First-principles data

Within r2SCAN meta-GGA, fluorite-type SmH2 is found to have a unit cell volume (Z = 4) of 155.0 Å³.

Within DFT (PBE), fcc Li is found to have a cell volume V of 81.01 Å³ and a number of atoms in the cell of 4.

Within DFT (PBEsol), delta-WN [No. 187] is found to have a volume of the conventional unit cell (2 atoms) of 20.12 Å³.

Ba4Hf3TiO12 [No. 38] was studied in DFT (PBEsol), where its cell volume equals 561.3 Å³ and its number of atoms in the cell equals 40.

SnZr2CGe2 [No. 156] was studied in rev-vdW-DF2, where its unit-cell volume (6 atoms) equals 130.3 Å³.

scheelite HfGeO4 was studied in DFT (PBE), where its cell volume (24 atoms) equals 252.7 Å³.

YAlSe3 [No. 155] was studied in DFT (PBEsol), where its volume of the conventional unit cell (hexagonal axes) equals 725.2 Å³ and its number of atoms in the cell equals 30.

Within DFT (PBEsol), LiZnSO4F [C2/c] is found to have a unit cell volume (32 atoms) of 354.3 Å³.

Within rVV10, TaTiCo [Ima2] is found to have a volume of the conventional unit cell (12 atoms) of 183.9 Å³ and a volume per atom of 15.32 Å³.

Ga4PN2Sb [No. 115] was studied in HSE06 hybrid DFT, where its cell volume equals 136.6 Å³ and its number of formula units Z equals 1.

Within DFT (PBE), Ce2Pd6Cu11 [No. 166] is found to have a cell volume V (hexagonal axes) of 864.1 Å³, a number of atoms in the cell of 57 and a volume per atom of 15.16 Å³.

Within r2SCAN meta-GGA, SrSbPO6 [No. 149] is found to have a unit cell volume (Z = 1) of 114.4 Å³.

AlBCSe [No. 156] was studied in rVV10, where its volume of the conventional unit cell equals 51.11 Å³, its number of formula units Z equals 1 and its volume per atom equals 12.78 Å³.

Within r2SCAN meta-GGA, CsBa3HfTa2O9(BO3) [P4bm] is found to have a unit cell volume of 626.8 Å³ and a number of formula units Z of 2.

Within r2SCAN meta-GGA, Cu4InGa11As8S8 [No. 115] is found to have a volume of the conventional unit cell (32 atoms) of 670.7 Å³.

NaBiTe2 [R3m] was studied in DFT (PBEsol), where its unit cell volume (hexagonal axes, Z = 3) equals 392.5 Å³ and its volume per atom equals 32.71 Å³.